With DFT-r2SCAN, we obtain for Ni₃Mn₂Si (space group P6₃/mmc) a d ln M/d ln V of 0.53 and an incompressibility K of 167 GPa.

Calculations on Sn₂La₆Si (space group Amm2) with DFT-r2SCAN yield a d ln M/d ln V of 3.04 and an incompressibility K of 48.7 GPa.

With DFT-r2SCAN, we obtain for Ga₃AuSc₃ (space group Imm2) a d ln M/d ln V of -3.55 and an incompressibility K of 85.8 GPa.

Calculations on Y₇C₂Sb₃ (space group Cmmm) with DFT-r2SCAN yield a d ln M/d ln V of 3.14 and an incompressibility K of 64.9 GPa.

With r²SCAN+rVV10, we obtain for CaSr₇N₃ (space group P3m1) a d ln M/d ln V of -0.76 and an incompressibility K of 26.5 GPa.

With DFT-r2SCAN, we obtain for FeMgY₃ (space group C2/m) a d ln M/d ln V of 0.71 and an incompressibility K of 41.3 GPa.

With DFT-r2SCAN, we obtain for CuPtRuHf (space group Pmmm) a d ln M/d ln V of 5.47 and an incompressibility K of 213 GPa.

Calculations on Ir₂Mn (space group Pnma) with DFT-r2SCAN yield a d ln M/d ln V of 1.27 and an incompressibility K of 248 GPa.